{"formula": "KBePO₄", "sg": "Pna2₁, No. 33", "xc": "DFT-r2SCAN", "ε∞": 2.42}
{"formula": "Rb₆ZnTe₄", "sg": "P6₃mc, No. 186", "xc": "r2SCAN+rVV10", "mean atomic volume [Å^3/atom]": 42.5}
{"formula": "LiScPtZn", "sg": "F4̄3m, No. 216", "xc": "DFT-r2SCAN", "mass per unit volume [g/cm³]": 8.26, "E_compound − E_competing phases [meV per atom]": 34, "cohesive energy of the solid [eV/atom]": 3.92, "N(EF) [per eV per atom]": 0.89}
{"formula": "Ca₂ScAsS₂", "sg": "I4/mmm, No. 139", "xc": "a calculation of effective masses (r2SCAN on HSE06's structure, without spin-orbit coupling)", "hole effective mass in the lightest direction [m_e]": 0.11, "effective hole mass mh* along the direction of largest mass [m_e]": 1.96, "splitting between the top two valence bands at the VBM [eV]": 0.00, "minimum energy separation to the next conduction band for states near the CBM [eV]": 1.07, "closest approach in energy of the top valence band to the next lower band around the VBM [eV]": 0.00, "absolute CBM offset between spin channels [eV]": 0.00}